RhLiS2 (P3m1) was studied in r²SCANh, where its magnetic moment equals 0.00 μB/formula unit.
Al6NiCo5 (Immm) was studied in r2SCAN (remark: another spin order may be lower), where its magnetic moment equals 2.01 μB/formula unit.
Within WC, Pd6FeMn (P4/mmm) is found to have a magnetic moment of 8.67 μB/formula unit.
Sn2Pd4HfTm (R-3m) was studied in PBE (remark: 4f moments left out), where its magnetic moment equals 0.00 μB/formula unit.
Within HSE06, Ruddlesden–Popper In2La2BaO7 is found to have a magnetic moment of 0.00 μB/formula unit.
Within LAK, Hf2Ti2O7 (C2/m) (remark: another spin order may be lower) is found to have a magnetic moment of 2.00 μB/formula unit.
Ru2ZnTe5 (Imm2) was studied in r²SCAN+rVV10, where its magnetic moment equals 0.00 μB/formula unit.
Within PBEsol+D3(BJ), C10H6Br2CuI4N2 (P-1) is found to have a magnetic moment of 1.0 μB/formula unit.
Within HSE06, TaPrO4 (P21/c) (remark: 4f moments left out) is found to have a magnetic moment of 0.00 μB/formula unit.
Mn2BaO3 (Immm) was studied in r2SCAN, where its magnetic moment equals 0.00 μB/formula unit.
FeNi3 (P63/mmc) was studied in LDA, where its magnetic moment equals 4.80 μB/formula unit.
LiCuTe (P63mc) was studied in r²SCAN+rVV10, where its magnetic moment equals 0.00 μB/formula unit.
RuCeSiH (P4/nmm) was studied in PBEsol, where its magnetic moment equals 0.46 μB/formula unit.
Within r2SCAN, Al3PtBa (I4mm) is found to have a magnetic moment of 0.00 μB/formula unit.
AuCaGe (Pnma) was studied in r2SCAN, where its magnetic moment equals 0.00 μB/formula unit.
CrTiO2Br2 (Pmm2) was studied in vdW-DF-cx+U (remark: another spin order may be lower), where its magnetic moment equals 4.00 μB/formula unit.
MgKPO4 (I-4) was studied in HSE06, where its magnetic moment equals 0.00 μB/formula unit.
Within r2SCAN, Mg5SeS4 (R3m) is found to have a magnetic moment of 0.00 μB/formula unit.
Within vdW-DF-cx, UAs2 (P4/nmm) (remark: in its own antiferromagnetic order) is found to have a magnetic moment of 0.00 μB/formula unit.
TiRu2Si (Fm-3m) was studied in r2SCAN, where its magnetic moment equals 0.00 μB/formula unit.
Within r2SCAN, CuTaSi (I4/mmm) is found to have a magnetic moment of 0.00 μB/formula unit.
Within r2SCAN, Ba2Ca(BO3)2 (R-3m) is found to have a magnetic moment of 0.00 μB/formula unit.
Hf4Mn2Fe3Co3 (P-1) was studied in r2SCAN (remark: another spin order may be lower), where its magnetic moment equals 12.73 μB/formula unit.
Pt3VMg2 (P4/mmm) was studied in r2SCAN, where its magnetic moment equals 0.00 μB/formula unit.
Within optB88-vdW, Ni12PdFe2Mn (R-3m) (remark: another spin order may be lower) is found to have a magnetic moment of 15.71 μB/formula unit.
Cu3O4 (Fd-3m) was studied in PBE+U (remark: other calculations of this phase find no net moment), where its magnetic moment equals 3.35 μB/formula unit.
Ga2Co3Ge (Cmmm) was studied in PBEsol+SOC, where its magnetic moment equals 1.45 μB/formula unit.
Within PBE+U, NbNiBa4O8 (Cmmm) (remark: another spin order may be lower) is found to have a magnetic moment of 0.99 μB/formula unit.
Within HSE06, LiSrF3 (R-3c) is found to have a magnetic moment of 0.00 μB/formula unit.
Ti3HfN (Pmn21) was studied in r2SCAN, where its magnetic moment equals 0.00 μB/formula unit.
RhMnTe (F-43m) was studied in r²SCAN+rVV10, where its magnetic moment equals 4.10 μB/formula unit.
β-MnS (F-43m) was studied in MS2 (remark: in its own antiferromagnetic order), where its magnetic moment equals 0.00 μB/formula unit.